First-principles data

- intermetallic Ni2RuGa3 in P-3m1, trigonal: DFT-LDA (remark: doubtful: it includes the strain energy of another functional's geometry) energy relative to the composition-weighted average of RuGa and NiGa in their Pm-3m forms 19.19 meV atom⁻¹